Calculated properties

formula  space group  system  theory  remark  (+/0) CTL above the VBM [eV]  (+/0) CTL below the CBM [eV]  (0/2-) CTL above the VBM [eV]  (0/2-) CTL below the CBM [eV]
monoclinic Bi₂Si₂O₇  C2/m, no. 12  Oᵢ  DD-RSH-CAM  further charges may be stable  0.70  3.82  2.12  2.40